Simulation summary

r2SCAN+rVV10 gives monoclinic As₂O₈W [C2/m, no. 12] an average Bader charge of W of 3.17 e, an average Bader charge of As of 2.91 e and an average Bader charge of O of -1.12 e.